Calculated properties

compound & space group & case & method & remark & result & expt. \\
\hline
Ba2Fe2As4O11 & I4/mcm, no. 140 & - & r2SCAN+U & - & energy above hull 0.0 meV/atom; density 4.67 g/cm³ & - \\
YScO3 & Ibca, no. 73 & - & r²SCAN & - & compliances at 0 K (S11) 6.17 1/TPa; compliances at 0 K (S22) 5.87 1/TPa; compliances at 0 K (S33) 5.61 1/TPa; compliances at 0 K (S12) -2.04 1/TPa; compliances at 0 K (S13) -1.83 1/TPa; compliances at 0 K (S23) -1.78 1/TPa & - \\
Tl2AgI3 & R-3, no. 148 & - & r2SCAN+rVV10 shifted to the HSE06 gap & - & refractive index at long wavelengths 2.48; electronic permittivity 6.16; refractive index at 589 nm 2.66; birefringence at long wavelengths 0.025; birefringence at 589 nm 0.030; Abbe number 11 & - \\
Sr2Pd4InSn & P-3m1 & - & r²SCAN & - & width of hyperbolic range 0.00 eV; mean interband ε2 from 800 to 2500 nm 9.3 & - \\
Zr3SSe5 & P3m1, no. 156 & - & optPBE-vdW & - & formation energy -1.45 eV per atom & - \\
Cs2NaErF6 double perovskite & - & - & r²SCAN & - & rms displacement along one axis at 298 K (Cs) 0.124 Å; rms displacement along one axis at 298 K (Na) 0.116 Å; rms displacement along one axis at 298 K (Er) 0.094 Å; rms displacement along one axis at 298 K (F) 0.138 Å & - \\
Ag3(NO3)2(N3) & Cmc2_1, no. 36 & (100) surface plane, outermost layer O, subsurface Ag and, on the other side, outermost layer AgN3, subsurface O & r²SCAN & - & mean surface energy 0.27 J/m²; filled surface states above valence top 0.15 eV; mean tensile surface stress averaged over directions -0.2 N/m & - \\
ordered BaSb0.5As0.5 & Cm, no. 8 & - & r2SCAN+rVV10 & - & volume 36.3 Å³ per atom & - \\
Cu6ZnGa & P-6m2, no. 187 & - & optB86b-vdW & - & density of states within about 0.4 eV of the Fermi level 0.290 states/eV per atom & - \\
Mn3Fe/HfO2 & - & - & r2SCAN with HSE06 band edges & a learned potential made the glass; doubtful & hole barrier 3.842 eV & - \\
CuIn0.733Sc0.267O2 & R-3m, no. 166 & disordered solid solution & r²SCAN & - & volume 13.4 Å³ per atom & - \\
SrLu2S2H4 & I4/mmm & +0.5% uniaxial strain along [100] & HSE06 & - & computed band gap 1.23 eV & - \\
Hf5Si3N (10-10) & P6_3/mcm, no. 193 & - & PBEsol & - & surface energy 2.29 J/m² & - \\
SrMg2Al2 & I4/mmm & - & r²SCAN & - & permittivity at 633 nm (ε1) -9.3; permittivity at 633 nm (ε2) 19 & - \\
rock-salt AgF & Fm-3m, no. 225 & - & rVV10 & without LO-TO splitting & highest zone-center phonon 187 cm⁻¹ & zone-centre TO phonon 5.1 THz (NaCl structure) \\
La4C5Cl2 & C2/m, no. 12 & - & r²SCAN & - & root-mean-square Fermi velocity 3.99 10⁵ m/s; plasma frequency along a 2.57 eV; plasma frequency along b 2.89 eV; plasma frequency along c 2.61 eV & - \\
KRuH2Cl8 & P-1, no. 2 & - & r2SCAN+rVV10 & - & hole mass (at 18° from [101]) 3.9 m_e; hole mass (at 17° from [10−1]) 8.7 m_e; hole mass (at 11° from the normal to the ac plane) 29 m_e & - \\
Mg14FeBi & P-6m2, no. 187 & - & r²SCAN & - & states at Fermi level with spin-orbit coupling 0.41 per eV per atom & - \\
Pr2Mo4O15 & P-1 & - & r2SCAN shifted to the HSE06 gap & 4f levels left out & onset of direct absorption at 1 per μm 4.48 eV; computed onset above band gap 0.07 eV; onset of direct absorption at 10 per μm 5.10 eV; direct absorption at 589 nm 0.00 per μm; efficiency of an ideal solar cell 0.5 μm thick by direct absorption 0.0 % & - \\
Zr2N & P4_2/mnm, no. 136 & - & r²SCAN & - & density of states within about 0.2 eV of the Fermi level 0.430 states/eV per atom; shear modulus (Hill average) 80.60 GPa; Young's modulus (Hill average) 211.1 GPa; elastic constant C11 235.3 GPa; elastic constant C12 201.4 GPa; elastic constant C13 101.7 GPa & - \\
YMg(100) (Pm-3m)/SiTe2(01-11) (P-3m1) interface, lattice match 4 & - & - & r2SCAN+rVV10 & - & work of separation 2.94 J/m²; shortest distance across 2.89 Å; contact potential -1.61 eV & - \\
L12 Mn3Ir & - & - & r²SCAN & - & highest mode slope 2.8 cm-1/GPa; highest mode Gruneisen parameter 1.49; least Gruneisen parameter of modes from 50 cm-1 1.49; bulk modulus 142 GPa & - \\
La5B4N9 & Pbcm, no. 57 & - & r²SCAN & - & bulk modulus 133 GPa & - \\
LaLuO3 & P3m1, no. 156 & - & PBEsol & - & hole mass (harmonic mean over directions) 1.148 m_e & - \\